DFT results

| formula | symmetry | theory | result |
|---|---|---|---|
| AlPO4 | P-1, triclinic | r2SCAN meta-GGA | total magnetic moment per formula unit 0.00 μB |
| alpha-TiAu | - | r2SCAN meta-GGA | magnetic moment 0.00 μB/formula unit |